Calculated properties

| Crystal | Symmetry | Case | Functional | no. of unpaired e⁻ (charge 0) | no. of unpaired e⁻ (charge -1) | no. of unpaired e⁻ (charge -4) | no. of unpaired e⁻ (charge -5) |
|---|---|---|---|---|---|---|---|
| BaAg2MgV2O8 | P-3, no. 147 | vanadium vacancy (Vac_V) | r2SCAN with HSE06 band edges | 3 | 0.00 | 1 | 0.00 |